Formula & Symmetry & Method & Result \\
\hline
Ni8Mg & I4/mmm & EAM (force field) & unit cell volume (18 atoms) 224.5 Å³ \\
B2 MnV & - & r²SCAN & unit cell volume 26.34 Å³; number of atoms in the cell 2 \\